Simulation summary

Crystal	Space group	Theory	Result
CuNiAuO4	Imma	r2SCAN+U	rms vibrational amplitude of copper along a single axis at T = 298 K 0.090 angstrom; rms vibrational amplitude of nickel along a single axis at T = 298 K 0.072 angstrom; rms vibrational amplitude of gold along a single axis at T = 298 K 0.061 angstrom; rms vibrational amplitude of oxygen along a single axis at T = 298 K 0.083 angstrom
Ti2Fe3Sb2	No. 160	DFT (r2SCAN)	rms vibrational amplitude of titanium along a single axis at T = 298 K 0.069 angstrom; rms vibrational amplitude of iron along a single axis at T = 298 K 0.066 angstrom; rms vibrational amplitude of antimony along a single axis at T = 298 K 0.063 angstrom
NaBaBO3	No. 12	DFT (r2SCAN)	rms vibrational amplitude of sodium along a single axis at T = 298 K 0.113 angstrom; rms vibrational amplitude of barium along a single axis at T = 298 K 0.090 angstrom; rms vibrational amplitude of boron along a single axis at T = 298 K 0.086 angstrom; rms vibrational amplitude of oxygen along a single axis at T = 298 K 0.113 angstrom
Lu2ZrO5	No. 63	DFT (r2SCAN)	rms vibrational amplitude of lutetium along a single axis at T = 298 K 0.062 angstrom; rms vibrational amplitude of zirconium along a single axis at T = 298 K 0.061 angstrom; rms vibrational amplitude of oxygen along a single axis at T = 298 K 0.084 angstrom